First-principles data

Compound & Space group & Case & Functional & Remark & Result & experiment \\
\hline
CuAlTe2 (001) [I-42d] covered by AlInAs2 (001) [P-4m2] [zincblende (100)], lattice match 4 & - & - & r2SCAN+rVV10 & - & shortest distance across 2.37 Å & - \\
TaS4 & C2/c & at 300 K & r2SCAN+rVV10 & - & median speed (heat carriers along the best direction) 3.3 km/s; median lifetime (heat carriers along the best direction) 18 ps & - \\
Hf2ZrNiPd3As4 & Pm, No. 6 & - & HSE06 & - & calculated band gap 0.0 eV & - \\
In2Al2Ga2Te5Se & Cm, No. 8 & - & rev-vdW-DF2 & - & volume 32 Å³ per atom & - \\
barium calcium tungsten oxide (Ba2CaWO6) & I4/m, No. 87 & - & r2SCAN & - & lattice thermal conductivity in its best direction at 300 K by the Boltzmann equation in r2SCAN 1.48 W/(m K) & - \\
Na2PbPuF8 & Pmmm, No. 47 & - & r2SCAN shifted to the HSE06 gap & - & calculated onset above band gap 0.41 eV; onset of direct absorption at 10 per μm 6.67 eV; direct absorption at 589 nm 0.00 per μm; efficiency of an ideal solar cell 0.5 μm thick by direct absorption 9.4 % & - \\
La4Bi2S9 & Pnma, No. 62 & Mg_La defect, site 4c at 0.32 0.25 0.27, in the growth that favours it most & r2SCAN+rVV10 with HSE06 band edges & - & formation energy with Fermi level in mid gap 1.26 eV & - \\
Re4Si7 & Cm, No. 8 & - & r2SCAN & - & mean Bader charge (Re) -0.74 e; mean Bader charge (Si) 0.42 e & - \\
Ti3CO2 & Fddd, No. 70 & - & r2SCAN & - & states at the Fermi level 0.40 per eV per atom & - \\
CaMgAu & P-62m, No. 189 & - & r2SCAN & - & states at the Fermi level 0.51 per eV per atom & - \\
La2InSn & Amm2, No. 38 & - & r2SCAN & - & plasma frequency 2.50 eV; rms Fermi velocity 3.85 ×10⁵ m/s; resistivity times mean free path 33.2 ×10⁻¹⁶ Ω m²; lowest plasma frequency 1.76 eV; highest plasma frequency 3.44 eV; resistivity times mean free path along best axis 18.0 ×10⁻¹⁶ Ω m² & - \\
La2RuN3 & Immm & (001) surface & r2SCAN+rVV10 & - & surface energy 1.3 J/m² & - \\
PbInF4 & P-1, No. 2 & - & r2SCAN & - & mean Bader basin volume (Pb) 22.6 Å³; mean Bader basin volume (In) 18.7 Å³; mean Bader basin volume (F) 15.2 Å³ & - \\
NaBaPS4 & P21/m, No. 11 & - & r2SCAN+rVV10 shifted to the HSE06 gap & - & refractive index at long wavelengths 2.05; electronic permittivity 4.21; refractive index at 589 nm 2.12; birefringence at long wavelengths 0.047; birefringence at 589 nm 0.054; Abbe number 22 & - \\
Cu2CdSiS4 & Pmn21 & - & r2SCAN & - & density 4.30 g/cm³; energy above competing phases -17 meV/atom; cohesive energy 3.80 eV/atom & density 4.27 g/cm³ (orthorhombic, X-ray density) \\
Y3Ru2Ga9 & Immm, No. 71 & - & r2SCAN & - & calculated band gap 0.0 eV & - \\
AgH4MoNSe4 & I-4, No. 82 & - & HSE06+D3 & - & lowest optical phonon at the zone centre (negative if imaginary) -162.2 cm⁻¹ & - \\
Y2S3 (10-1) [P21/m] covered by HfSi (001) [Pnma] & - & - & r2SCAN+rVV10 & - & shortest distance across 2.42 Å; interface dipole 0.108 eV & - \\
CuSiP2 & I-42d, No. 122 & - & r2SCAN+SOC & - & formation energy -0.2 eV per atom & - \\
C4P2F12 & P-1, No. 2 & - & r2SCAN+rVV10 & - & volume 13 Å³ per atom & - \\
lanthanum(III) selenite (La2(SeO3)3) & Pnma, No. 62 & H_i defect, in the growth that favours it most & r2SCAN with HSE06 band edges & - & formation energy with Fermi level at valence band top (charge +1) -1.61 eV; formation energy with Fermi level at valence band top (charge 0) 2.09 eV; formation energy with Fermi level at valence band top (charge -1) 4.70 eV & - \\
RhSnS & P21/c & - & r2SCAN & - & calculated least direct gap 0.61 eV & - \\
potassium chloroaurate (KAuCl4) & P21/c, No. 14 & - & r2SCAN+rVV10 & - & calculated least direct gap with spin-orbit coupling 1.57 eV & - \\
Sn2SiC & P3m1, No. 156 & - & PBEsol & - & lowest optical phonon at the zone centre (negative if imaginary) -26.87 cm⁻¹ & - \\
triboron silicide (SiB3) & Imma, No. 74 & Al_Si defect, site 8h at 0 0.15 0.0 & r2SCAN with HSE06 band edges & further charges may be stable & emission width at 300 K (hole capture at charge -1) 0.32 eV & - \\
lithium aluminum diselenide (LiAlSe2) & I-42d, No. 122 & -2.4% uniaxial strain along [100] & TASK & - & electron effective mass 0.40 electron masses & - \\
In2SnSe5 & P1, No. 1 & - & HSE06 & - & calculated least direct gap 1.74 eV; calculated band gap with spin-orbit coupling 1.67 eV; calculated least direct gap with spin-orbit coupling 1.67 eV & - \\
α-ZrI2 & P21/m & - & r2SCAN+rVV10 shifted to the HSE06 gap & - & refractive index at 589 nm (along b) 2.75; refractive index at 589 nm (at 3° from c) 2.77; refractive index at 589 nm (nearly perpendicular to the bc plane) 3.66 & - \\
Hf3MnRu2 & P4/mmm, No. 123 & - & r2SCAN & - & plasma frequency 3.21 eV; rms Fermi velocity 4.37 ×10⁵ m/s; resistivity times mean free path 22.2 ×10⁻¹⁶ Ω m²; lowest plasma frequency 1.82 eV; highest plasma frequency 3.72 eV; resistivity times mean free path along best axis 16.4 ×10⁻¹⁶ Ω m² & - \\
C16H18O2 & C2/c, No. 15 & - & r2SCAN+rVV10 & - & electron effective mass 2.00 electron masses & - \\
LaPdAu3 & P21/m, No. 11 & - & r2SCAN & - & electrons per atom (filled shells, La 5d) 2.1; band centre from the Fermi level (filled shells, La 5d) -3.11 eV; electrons per atom (filled shells, La 4f) 0.2; band centre from the Fermi level (filled shells, La 4f) -2.71 eV; electrons per atom (filled shells, Pd 4d) 9.3; band centre from the Fermi level (filled shells, Pd 4d) -2.92 eV & - \\
cubic Y2O3 & Ia-3 & F on O's site & r2SCAN & - & transition level above valence band (+1/-1) 4.32 eV & - \\